* interface between Ir (111) and TiSi2 (111) (C49 structure): r2SCAN+rVV10 interlayer distance at the interface 1.72 angstrom
* interface between Pt (111) and Ta-terminated Ta2N (10−11) (ε-Fe2N structure): r2SCAN+rVV10 interlayer distance at the interface 1.63 angstrom
* interface between Pt (001) and VC (110) (rock salt structure): r2SCAN+rVV10 interlayer distance at the interface 1.62 angstrom
* interface between CuAu (101) and YF3 (010) (β-YF3 structure): r2SCAN+rVV10 interlayer distance at the interface 2.61 angstrom
* CuZn(110) on AlF3(10−10) (rhombohedral trifluoride structure): r2SCAN+rVV10 interlayer distance at the interface 2.57 angstrom
* interface between Pt (111) and N-terminated TaN (10−12) (tungsten carbide structure): r2SCAN+rVV10 interlayer distance at the interface 1.88 angstrom
* interface between Zn (0001) and TiO2 (101) (anatase structure): r2SCAN+rVV10 interlayer distance at the interface 2.42 angstrom
* interface between Cu (001) and ZrO2 (110) (polar orthorhombic hafnia structure): r2SCAN+rVV10 interlayer distance at the interface 2.08 angstrom
* Ti(0001) on SrHfO3(001) (orthorhombic perovskite structure): r2SCAN+rVV10 interlayer distance at the interface 1.16 angstrom
* interface between TiAl (101) and LiYF4 (112) (scheelite structure): r2SCAN+rVV10 interlayer distance at the interface 1.84 angstrom
* interface between Be (0001) and Ti-terminated PbTiO3 (100) (tetragonal perovskite structure): r2SCAN+rVV10 interlayer distance at the interface 2.16 angstrom
* interface between TiN (001) and Ga2O3 (11−20) (corundum structure): r2SCAN+rVV10 interlayer distance at the interface 2.08 angstrom
* interface between TiN (001) and La2O3 (0001) (A-type sesquioxide structure): r2SCAN+rVV10 interlayer distance at the interface 2.10 angstrom
* Rh(001) on Al2O3(0001) (corundum structure): r2SCAN+rVV10 interlayer distance at the interface 2.08 angstrom
* interface between W (110) and C (111) (diamond structure): r2SCAN+rVV10 interlayer distance at the interface 2.03 angstrom
* interface between Mg (0001) and MgF2 (110) (rutile structure): r2SCAN+rVV10 interlayer distance at the interface 2.02 angstrom